Calculated properties

According to r2SCAN, AgSc$_{5}$Se$_{8}$ (space group F$\bar{4}$3m, no. 216) has a cell volume of 1419 Å³, a number of atoms in the cell of 56 and a volume per atom of 25.34 Å³.
At the r2SCAN+SOC level, HfO2 (space group I4/m) shows a unit-cell volume of 340.4 Å³ and a number of formula units Z of 8.
At the r2SCAN level, PaMgF$_{6}$ (space group I4/m, no. 87) shows a unit cell volume of 285.8 Å³ and a number of formula units Z of 2.
According to MACE-MPA-0 (machine-learned potential), ilmenite-type NbLiO$_{3}$ (space group R$\bar{3}$, no. 148) has a unit cell volume (hexagonal axes, 30 atoms) of 352.4 Å³.
According to r2SCAN, Ge3Hg3Se5Te (space group C2/m) has a cell volume V of 569.5 Å³ and a number of formula units Z of 2.
According to r2SCAN, Mg$_{2}$Cs$_{3}$F$_{7}$ (space group I4/mmm, no. 139) has a conventional cell volume (24 atoms) of 404.9 Å³.
At the r2SCAN level, ZnNi$_{2}$Ge (space group Fm$\bar{3}$m, no. 225) shows a unit cell volume (16 atoms) of 189.5 Å³.
At the MACE-MPA-0 (machine-learned potential) level, Al$_{5}$Sb$_{4}$As (space group I$\bar{4}$, no. 82) shows a cell volume of 568.6 Å³ and a number of formula units Z of 2.
At the HSE06 level, InZnAu$_{4}$Ba (space group I$\bar{4}$m2, no. 119) shows a unit-cell volume (Z = 2) of 299.7 Å³ and a volume per atom of 21.40 Å³.
At the rSCAN level, Sc$_{2}$CuPd (space group Fm$\bar{3}$m, no. 225) shows a volume of the unit cell (Z = 4) of 279.5 Å³.
At the rev-vdW-DF2 level, orthorhombic CuS (space group Cmcm) shows a conventional cell volume of 405.4 Å³ and a number of formula units Z of 12.
At the r2SCAN level, Au6ZnGe2 (space group C2/m) shows a volume of the conventional unit cell of 326.5 Å³, a number of atoms in the cell of 18 and a volume per atom of 18.14 Å³.
At the r2SCAN level, IrAg$_{2}$K$_{2}$O$_{4}$ (space group C2/m, no. 12) shows a volume of the conventional unit cell (Z = 2) of 363.6 Å³ and a volume per atom of 20.20 Å³.
According to HISS, Pd$_{2}$CaAs$_{2}$P$_{2}$ (space group Immm, no. 71) has a volume of the conventional unit cell of 287.4 Å³ and a number of atoms in the cell of 14.
According to r2SCAN+rVV10, Sb$_{4}$S$_{3}$Te$_{3}$ (space group C2/m, no. 12) has a cell volume of 586.1 Å³ and a number of formula units Z of 2.
According to PET-OMAD-S (machine-learned potential), Zn$_{3}$BeHg$_{2}$Mg$_{2}$S$_{8}$ (space group Pm, no. 6) has a volume of the unit cell (16 atoms) of 331.7 Å³.